Simulation summary

[PBEsol] NiCuAl (space group P3m1): conventional cell volume = 36.10 Å³, number of formula units Z = 1
[r2SCAN+rVV10] SrMnAsF (space group P4/nmm): conventional cell volume (8 atoms) = 152.5 Å³
[r2SCAN] MoCoPt2 (space group C2/m): conventional cell volume = 679.7 Å³, number of formula units Z = 12, volume per atom = 14.16 Å³
[r2SCAN+rVV10] RuWO6 (space group P4/m): conventional cell volume (8 atoms) = 100.7 Å³, volume per atom = 12.59 Å³
[PBEsol] HfTiO4 (space group P21/m): conventional cell volume = 126.3 Å³, number of atoms in the cell = 12
[SG4] Ga3NSb2 (space group F222): conventional cell volume = 517.9 Å³, number of formula units Z = 4
[PBE] Rb3HfAsS2 (space group Cm): conventional cell volume (Z = 2) = 480.1 Å³
[SevenNet-l3i5 (machine-learned potential)] Mg6CdHgF16 (space group C2/m): conventional cell volume = 605.2 Å³, number of formula units Z = 2
[MS0] chalcopyrite beryllium silicon nitride: conventional cell volume (Z = 4) = 132.8 Å³
[r2SCAN+rVV10] Cu2PtBr6 (space group P-31m): conventional cell volume (Z = 1) = 203.0 Å³
[PBEsol] HgZn4Se4Te (space group Cm): conventional cell volume = 492.8 Å³, number of formula units Z = 2
[PBEsol] MoWNi8 (space group P2/m): conventional cell volume (10 atoms) = 116.5 Å³